Simulation summary

When La6CoZn2 [P-62m] is calculated with DFT-r2SCAN, the field gradient Vzz (Co) is 5.71 ×10²¹ V/m², the field gradient's asymmetry (Co) is 0.00, the quadrupole coupling size (Co) is 58.0 MHz, the highest NQR line (Co) is 12.4 MHz, the field gradient Vzz (Zn) is 3.67 ×10²¹ V/m² and the field gradient's asymmetry (Zn) is 0.00.

When Ni$_{15}$Si$_4$Zr [P4/mmm] is calculated with DFT-r2SCAN, the field gradient Vzz (Zr) is 1.47 ×10²¹ V/m², the field gradient's asymmetry (Zr) is 0.00, the quadrupole coupling size (Zr) is 6.26 MHz and the highest NQR line (Zr) is 1.88 MHz.

We ran DFT-r2SCAN on Ba2Ag5In4 [Fmmm] and found that its field gradient Vzz (Ba) is 4.42 ×10²¹ V/m², its field gradient's asymmetry (Ba) is 0.89, its quadrupole coupling size (Ba) is 25.2 MHz, its highest NQR line (Ba) is 14.2 MHz, its field gradient Vzz (In) is -12.0 ×10²¹ V/m² and its field gradient's asymmetry (In) is 0.19.

We ran r2SCAN+rVV10 on C$_8$H$_8$Cl$_2$CoN$_2$S$_2$ [C2/c] and found that its field gradient Vzz (Cl) is 8.15 ×10²¹ V/m², its field gradient's asymmetry (Cl) is 0.25, its quadrupole coupling size (Cl) is 16.1 MHz and its highest NQR line (Cl) is 8.14 MHz.

We ran DFT-r2SCAN on F$_6$Rb$_2$Rh [P$\bar{3}$m1] and found that its field gradient Vzz (Rb) is 0.89 ×10²¹ V/m², its field gradient's asymmetry (Rb) is 0.00, its quadrupole coupling size (Rb) is 2.86 MHz, its highest NQR line (Rb) is 1.43 MHz, its field gradient Vzz (Rh) is 22.6 ×10²¹ V/m² and its field gradient's asymmetry (Rh) is 0.00.

When Pd$_2$Sr$_{13}$ [P$\bar{1}$] is calculated with DFT-r2SCAN, the field gradient Vzz (Pd) is -0.51 ×10²¹ V/m², the field gradient's asymmetry (Pd) is 0.26, the quadrupole coupling size (Pd) is 8.13 MHz and the highest NQR line (Pd) is 2.41 MHz.

When CoIn$_3$Sc$_8$ [P6$_3$mc] is calculated with DFT-r2SCAN, the field gradient Vzz (Co) is 1.59 ×10²¹ V/m², the field gradient's asymmetry (Co) is 0.00, the quadrupole coupling size (Co) is 16.2 MHz, the highest NQR line (Co) is 3.47 MHz, the field gradient Vzz (In) is 5.27 ×10²¹ V/m² and the field gradient's asymmetry (In) is 0.65.

We ran DFT-r2SCAN on SrNbGe3 [P63/mmc] and found that its field gradient Vzz (Sr) is 1.08 ×10²¹ V/m², its field gradient's asymmetry (Sr) is 0.00, its quadrupole coupling size (Sr) is 7.94 MHz, its highest NQR line (Sr) is 1.32 MHz, its field gradient Vzz (Nb) is -6.31 ×10²¹ V/m² and its field gradient's asymmetry (Nb) is 0.00.

When Ba$_6$In$_2$Rh [P2$_1$/c] is calculated with DFT-r2SCAN, the field gradient Vzz (Rh) is -1.32 ×10²¹ V/m², the field gradient's asymmetry (Rh) is 0.78, the field gradient Vzz (In) is -3.27 ×10²¹ V/m², the field gradient's asymmetry (In) is 0.47, the quadrupole coupling size (In) is 61.1 MHz and the highest NQR line (In) is 10.0 MHz.

We ran DFT-r2SCAN on CaLi$_4$P$_2$ [R$\bar{3}$m] and found that its field gradient Vzz (Ca) is -0.61 ×10²¹ V/m², its field gradient's asymmetry (Ca) is 0.00, its quadrupole coupling size (Ca) is 0.602 MHz, its highest NQR line (Ca) is 0.129 MHz, its field gradient Vzz (P) is 1.41 ×10²¹ V/m² and its field gradient's asymmetry (P) is 0.00.

We ran r2SCAN+rVV10 on Ba$_2$Bi$_4$Pd$_3$Rh [P$\bar{4}$m2] and found that its field gradient Vzz (Ba) is 0.46 ×10²¹ V/m², its field gradient's asymmetry (Ba) is 0.46, its quadrupole coupling size (Ba) is 2.60 MHz, its highest NQR line (Ba) is 1.35 MHz, its field gradient Vzz (Rh) is 1.73 ×10²¹ V/m² and its field gradient's asymmetry (Rh) is 0.00.

When Ca$_3$S$_2$Te [P$\bar{3}$m1] is calculated with r2SCAN+rVV10, the field gradient Vzz (Te) is 9.15 ×10²¹ V/m², the field gradient's asymmetry (Te) is 0.00, the field gradient Vzz (S) is -1.08 ×10²¹ V/m², the field gradient's asymmetry (S) is 0.00, the quadrupole coupling size (S) is 1.81 MHz and the highest NQR line (S) is 0.907 MHz.

When Gd2Ag2SeS3 [Cm] is calculated with DFT-r2SCAN, the field gradient Vzz (Ag) is 6.40 ×10²¹ V/m², the field gradient's asymmetry (Ag) is 0.08, the field gradient Vzz (Se) is 8.92 ×10²¹ V/m² and the field gradient's asymmetry (Se) is 0.69.

We ran r2SCAN+rVV10 on CuNaTe$_2$Tl$_2$ [Ibam] and found that its field gradient Vzz (Na) is -0.51 ×10²¹ V/m², its field gradient's asymmetry (Na) is 0.70, its quadrupole coupling size (Na) is 1.29 MHz, its highest NQR line (Na) is 0.693 MHz, its field gradient Vzz (Tl) is -7.14 ×10²¹ V/m² and its field gradient's asymmetry (Tl) is 0.21.

We ran DFT-r2SCAN on Sc4Pd2Cu3 [C2/m] and found that its field gradient Vzz (Pd) is -7.24 ×10²¹ V/m², its field gradient's asymmetry (Pd) is 0.29, its quadrupole coupling size (Pd) is 115 MHz and its highest NQR line (Pd) is 34.1 MHz.

When Al$_7$Cu$_2$La$_3$ [R$\bar{3}$m] is calculated with DFT-r2SCAN, the field gradient Vzz (Cu) is -0.92 ×10²¹ V/m², the field gradient's asymmetry (Cu) is 0.00, the quadrupole coupling size (Cu) is 4.89 MHz and the highest NQR line (Cu) is 2.45 MHz.